[r2SCAN+rVV10] C11H9N3O [P-1]: energy above the hull (EAH) = 221 meV per atom, cohesive energy of the solid = 5.20 eV/atom, mass density = 1.51 g cm⁻³
[r2SCAN+rVV10] Nb2S2IBr [Imm2]: energy above the hull (EAH) = 17 meV per atom, cohesive energy of the solid = 4.92 eV/atom, mass density = 5.30 g cm⁻³, DFT+SOC formation energy = -1.142 eV/atom
[r2SCAN+rVV10] Np3YNa4Se8 [R-3m]: energy above the hull (EAH) = 1 meV per atom, cohesive energy of the solid = 4.63 eV/atom, mass density = 6.02 g cm⁻³
[r2SCAN+rVV10] GaInSeS [P-3m1]: energy above the hull (EAH) = 41 meV per atom, cohesive energy of the solid = 3.54 eV/atom, mass density = 4.81 g cm⁻³
[r2SCAN+rVV10] K3AsS3 [P213]: energy above the hull (EAH) = 0.0 meV per atom, cohesive energy of the solid = 3.28 eV/atom, mass density = 2.39 g cm⁻³
[r2SCAN] CuSr2O2F2 [I4/mmm]: energy above the hull (EAH) = 52 meV per atom, cohesive energy of the solid = 5.01 eV/atom, mass density = 5.19 g cm⁻³
[r2SCAN] SnSr2BaO5 [Immm]: energy above the hull (EAH) = 14 meV per atom, cohesive energy of the solid = 5.26 eV/atom, mass density = 5.85 g cm⁻³, DFT+SOC formation energy = -2.688 eV/atom
[r2SCAN+rVV10] PaKSb2 [R-3m]: energy above the hull (EAH) = 15 meV per atom, cohesive energy of the solid = 3.94 eV/atom, mass density = 6.01 g cm⁻³, DFT+SOC formation energy = -0.629 eV/atom
[r2SCAN+rVV10] PaCa2Cs3Se6 [C2/m]: energy above the hull (EAH) = 0.0 meV per atom, cohesive energy of the solid = 4.36 eV/atom, mass density = 4.99 g cm⁻³, DFT+SOC formation energy = -1.876 eV/atom
[r2SCAN+U+rVV10] NH4Fe(SO4)2·2H2O [P1]: energy above the hull (EAH) = 8 meV per atom, mass density = 2.43 g cm⁻³
[r2SCAN+rVV10] CsTlB2Cl8 [R-3]: energy above the hull (EAH) = 8 meV per atom, cohesive energy of the solid = 3.61 eV/atom, mass density = 3.26 g cm⁻³, DFT+SOC formation energy = -1.412 eV/atom
[r2SCAN+rVV10] C26H20Mn2N4O12P2 [P-1]: energy above the hull (EAH) = 177 meV per atom, cohesive energy of the solid = 5.33 eV/atom, mass density = 1.86 g cm⁻³
[r2SCAN] Mo3HfCs2O12 [C2/c]: energy above the hull (EAH) = 0.0 meV per atom, cohesive energy of the solid = 5.75 eV/atom, mass density = 4.35 g cm⁻³, DFT+SOC formation energy = -2.491 eV/atom
[r2SCAN+U+rVV10] VMnRbI6 [C2]: energy above the hull (EAH) = 54 meV per atom, mass density = 4.28 g cm⁻³, DFT+SOC formation energy = -0.864 eV/atom
[r2SCAN+U] U4Na3O12 [R-3]: energy above the hull (EAH) = 11 meV per atom, mass density = 7.11 g cm⁻³
[r2SCAN] GaNiTa [F-43m]: energy above the hull (EAH) = 0.0 meV per atom, cohesive energy of the solid = 5.55 eV/atom, mass density = 11.1 g cm⁻³, DFT+SOC formation energy = -0.395 eV/atom
[r2SCAN] HfGaInF6 [C2]: energy above the hull (EAH) = 167 meV per atom, cohesive energy of the solid = 4.83 eV/atom, mass density = 4.45 g cm⁻³, DFT+SOC formation energy = -2.953 eV/atom
[r2SCAN+rVV10] PbCa5Br12 [C2/m]: energy above the hull (EAH) = 7 meV per atom, cohesive energy of the solid = 3.86 eV/atom, mass density = 3.86 g cm⁻³, DFT+SOC formation energy = -2.066 eV/atom
[r2SCAN+rVV10] C13H20O5 [P21]: energy above the hull (EAH) = 170 meV per atom, cohesive energy of the solid = 4.58 eV/atom, mass density = 1.41 g cm⁻³
[r2SCAN] HoTlRb2F6 [I4/m] (remark: 4f levels left out): energy above the hull (EAH) = 32 meV per atom, mass density = 5.28 g cm⁻³, DFT+SOC formation energy = -3.327 eV/atom
[r2SCAN] ZrCaNa2O4 [P2/m]: energy above the hull (EAH) = 33 meV per atom, cohesive energy of the solid = 5.54 eV/atom, mass density = 3.88 g cm⁻³
[r2SCAN] NaFr2AsF6 [Fm-3m]: energy above the hull (EAH) = 54 meV per atom, mass density = 5.99 g cm⁻³, DFT+SOC formation energy = -2.640 eV/atom
[r2SCAN+rVV10] PuScLi2Te4 [P2/m]: energy above the hull (EAH) = 25 meV per atom, cohesive energy of the solid = 3.98 eV/atom, mass density = 6.08 g cm⁻³, DFT+SOC formation energy = -1.318 eV/atom
[r2SCAN+rVV10] Y2SrS4 [Cmcm]: energy above the hull (EAH) = 15 meV per atom, cohesive energy of the solid = 5.75 eV/atom, mass density = 3.81 g cm⁻³; vs expt.: Y2SrS4 (Th3P4 type, I-43d): density = 4.25 g/cm³ (X-ray density)
[r2SCAN+rVV10] C7H11ClN2OS [C2]: energy above the hull (EAH) = 208 meV per atom, cohesive energy of the solid = 4.42 eV/atom, mass density = 1.48 g cm⁻³
[r2SCAN] AmAlBa2O5 [P21]: energy above the hull (EAH) = 3 meV per atom, cohesive energy of the solid = 5.82 eV/atom, mass density = 6.97 g cm⁻³, DFT+SOC formation energy = -3.149 eV/atom
[r2SCAN] PbAu2S4 [I41/a]: energy above the hull (EAH) = 12 meV per atom, cohesive energy of the solid = 3.32 eV/atom, mass density = 7.73 g cm⁻³, DFT+SOC formation energy = -0.228 eV/atom
[r2SCAN+U+rVV10] NiOF3 [P-1]: energy above the hull (EAH) = 76 meV per atom, mass density = 3.72 g cm⁻³
[r2SCAN+rVV10] Nd3LaRb4Se8 [R-3m]: energy above the hull (EAH) = 1 meV per atom, mass density = 4.93 g cm⁻³
[r2SCAN+U] NiLi4SbO6 [C2]: energy above the hull (EAH) = 2 meV per atom, mass density = 4.70 g cm⁻³, DFT+SOC formation energy = -1.903 eV/atom
[r2SCAN+U] CoPbNa2O4 [I-4]: energy above the hull (EAH) = 145 meV per atom, mass density = 5.44 g cm⁻³, DFT+SOC formation energy = -1.350 eV/atom
[r2SCAN+rVV10] Cs2SiSeS2 [C2/m]: energy above the hull (EAH) = 3 meV per atom, cohesive energy of the solid = 3.84 eV/atom, mass density = 3.55 g cm⁻³